rVV10 gives C₆H₆N₂O₄S [Cc, monoclinic] a cell volume (76 atoms) of 764.2 Å³.

HISS gives Sr₃Sn₅ [Cmcm, orthorhombic] a cell volume of 1013 Å³ and a number of atoms in the cell of 32.

GGA-PBEsol gives Al6N3P2As [Pmm2] a cell volume (12 atoms) of 148.9 Å³.

GGA-PBEsol predicts that zinc-blende ZnSe [F-43m] has a cell volume of 179.3 Å³, a number of atoms in the cell of 8 and a volume per atom of 22.41 Å³.

GGA-PBEsol gives B₄AlP₃As₂ [Imm2, orthorhombic] a cell volume (Z = 2) of 279.5 Å³.

MACE-MPA-0 (machine-learned potential) predicts that CoPt₂Si₆ [Immm, orthorhombic] has a cell volume of 274.3 Å³ and a number of atoms in the cell of 18.

HISS predicts that CaF2-type CoSi₂ has a cell volume of 146.1 Å³ and a number of formula units Z of 4.

r2SCAN+rVV10 gives Cs₃Tl₇Bi₄ [Immm, orthorhombic] a cell volume (28 atoms) of 1027 Å³.

PET-MAD-S 1.6 (machine-learned potential) gives BiScAlN₃ [P3m1, trigonal] a cell volume (6 atoms) of 71.76 Å³ and a volume per atom of 11.96 Å³.

GGA-PBEsol predicts that Ga₄AlSbAs₄ [R3m, rhombohedral] has a cell volume (hexagonal axes) of 717.3 Å³ and a number of formula units Z of 3.

MACE-MPA-0 (machine-learned potential) predicts that VB [P2₁/m, monoclinic] has a cell volume of 36.63 Å³, a number of atoms in the cell of 4 and a volume per atom of 9.158 Å³.

GGA-PBEsol gives Sr₃Li [Pm3̄m, cubic] a cell volume (Z = 1) of 180.6 Å³.

GGA-PBEsol predicts that Ti₇As [I4/mmm, tetragonal] has a cell volume of 256.3 Å³ and a number of atoms in the cell of 16.

r2SCAN+D3(BJ) gives InAsS₃ [Cmc2₁, orthorhombic] a cell volume of 434.6 Å³ and a number of atoms in the cell of 20.

r2SCAN+rVV10 predicts that HfSnS₃ [Pnma, orthorhombic] has a cell volume (Z = 4) of 473.6 Å³ and a volume per atom of 23.68 Å³.

r²SCAN gives hexagonal La₂O₂S [P3̄m1, trigonal] a cell volume (5 atoms) of 99.35 Å³.

r²SCAN gives Y2IrIn [P4/mmm] a cell volume of 93.33 Å³, a number of formula units Z of 1 and a volume per atom of 23.33 Å³.

r²SCAN predicts that MnFeAl12 [Amm2] has a cell volume of 416.1 Å³ and a number of formula units Z of 2.

PBE+U predicts that MnHf₃O₄F₆ [Fm3̄m, cubic] has a cell volume (112 atoms) of 1249 Å³.

SevenNet-0+D3(BJ) (machine-learned potential) gives Y₂GeSiO₇ [Cm, monoclinic] a cell volume (22 atoms) of 302.7 Å³.

GGA-PBEsol predicts that ScInC3N6 [R3c] has a cell volume (hexagonal axes) of 910.0 Å³, a number of atoms in the cell of 66 and a volume per atom of 13.79 Å³.

SevenNet-l3i5 (machine-learned potential) predicts that cubic KBH4 [F-43m] has a cell volume (24 atoms) of 301.9 Å³.

GGA-PBEsol predicts that ZrTl₂ [I4₁/amd, tetragonal] has a cell volume (Z = 8) of 549.0 Å³.

r2SCAN+U gives KBaNiO₃ [P2₁/m, monoclinic] a cell volume of 215.6 Å³ and a number of formula units Z of 2.

r²SCAN gives AuCu3-type YTl3 [Pm-3m] a cell volume (4 atoms) of 105.9 Å³ and a volume per atom of 26.46 Å³.

EAM (force field) gives Ti₄Ta₂CoNi [P4/mmm, tetragonal] a cell volume (Z = 1) of 128.8 Å³.

r2SCAN+D3(BJ) gives C₁₀H₇Sb₃ [P1̄, triclinic] a cell volume of 603.2 Å³ and a number of atoms in the cell of 40.

HSE predicts that ScAlO3 [R3c] has a cell volume (hexagonal axes, 30 atoms) of 292.5 Å³.

r²SCAN gives RbNbO₃ [P4mm, tetragonal] a cell volume of 81.10 Å³ and a number of formula units Z of 1.

r²SCAN predicts that CuMg30AlO32 [P4/mmm] has a cell volume (Z = 1) of 593.9 Å³.

MACE-MPA-0 (machine-learned potential) predicts that Mn₇Ru [I4/mmm, tetragonal] (remark: not the ground state) has a cell volume (16 atoms) of 186.6 Å³.

r²SCAN gives Pb₁₅Zr₁₆MoO₄₈ [P1, triclinic] a cell volume of 1151 Å³ and a number of formula units Z of 1.